Calculated properties

r²SCAN predicts that Ti2Nb2VB6 in Cmmm has an interband ε2 (3 eV) of 16 and an interband ε2 (5 eV) of 11.
r²SCAN+rVV10 predicts that InTe2 in C2/m has an interband ε2 (3 eV) of 14 and an interband ε2 (5 eV) of 11.
r²SCAN gives Ca2Ge4Pt3Zr in P-4m2, no. 115 an interband ε2 (3 eV) of 9.8 and an interband ε2 (5 eV) of 7.9.
r²SCAN predicts that Zn3Al5 in P4/mmm has an interband ε2 (0.5 eV) of 229, an interband ε2 (0.75 eV) of 79, an interband ε2 (1 eV) of 46, an interband ε2 (1.25 eV) of 30, an interband ε2 (1.5 eV) of 26 and an interband ε2 (2 eV) of 34.